r2SCAN+rVV10 predicts that Ta$_{5}$Te$_{8}$ (#12) has a DOS(E$_{F}$) of 0.38 per eV per atom.
r2SCAN+rVV10 predicts that Cr$_{2}$SnTe$_{4}$ (#227) has a Cr local moment of 3.39 μB and a Te local moment of -0.16 μB.
r²SCAN gives BaCu(CO3)F2 (Pbcm) a magnitude of the Cu quadrupole coupling constant of 81.6 MHz, a highest nuclear quadrupole resonance frequency of copper of 40.9 MHz, an electric field gradient V$_{zz}$ at C of 3.01 ×10²¹ V/m², an electric field gradient asymmetry η at the carbon nucleus of 0.23, an electric field gradient V$_{zz}$ at F of 7.86 ×10²¹ V/m² and an electric field gradient asymmetry η at the fluorine nucleus of 0.24.
r²SCAN predicts that YFeCuSi$_{2}$ (#119) has a plasma frequency of 3.04 eV, a √⟨v_F²⟩ of 3.64 ×10⁵ m/s, a ρ$_{0}$ × λ of 20.5 ×10⁻¹⁶ Ω m², a lowest plasma frequency ω$_{p}$ of 2.90 eV, a highest plasma frequency ω$_{p}$ in any direction of 3.31 eV and a resistivity scaling figure of merit ρλ for the best axis of 17.4 ×10⁻¹⁶ Ω m².
r2SCAN+rVV10 gives C3H4BrCdN3S (P2_1/c) a splitting of the top two valence bands of 0.00 eV.
r2SCAN+rVV10 gives the Al (111)–Sc-ended ScB$_{2}$ (0001) (aluminium diboride structure) interface an ideal work of separation (W$_{sep}$) of 2.74 J/m^2, a work of adhesion (limited to the metal's work of cohesion) of 2.06 J/m^2, a contact angle (CA) of 0 ° and a vertical distance across the interface of 2.46 Å.
r²SCAN gives Ni$_{9}$Zn$_{2}$Ga (#123) a Bader volume averaged over Ni sites of 11.2 Å^3, a Bader volume averaged over Zn sites of 10.4 Å^3 and a Bader volume averaged over Ga sites of 10.9 Å^3.
r²SCAN predicts that ScHfNi2Sn2 (P3m1) has an average interband ε₂ between 800 and 2500 nm of 14.